DFT results

Nb4SiTe2S2 (space group I4/mmm) by r²SCAN+rVV10 -> unit cell volume 729.7 Å³, number of atoms in the cell 36
ZnFe2(AsO3)2(OH)2 (space group C2/m) by r²SCAN+U -> unit cell volume 380.1 Å³, number of formula units Z 2